DFT results

Crystal  Space group  System  Method  Mean distance to the nearest neighbour [Å]  Mean distance from the In site to its 6 nearest neighbours [Å]
Au4InSn3  Pmm2  on the lattice of Au4AgSn3  r²SCAN  2.825  2.836